Computed values

formula & symmetry & method & shortest Al–Br distance [Å] & shortest Ca–Br distance [Å] & shortest Hg–Br distance [Å] \\
\hline
calcium mercury aluminum bromide CaHgAl$_{2}$Br$_{8}$ & R$\bar{3}$ & r²SCAN+rVV10 & 2.24 & 2.90 & 3.83 \\